Computed values

crystal; symmetry; functional; calculated Kane energy E_P of the lowest direct interband transition [eV]
CuGaSeS; I212121; DFT (r2SCAN); 1.81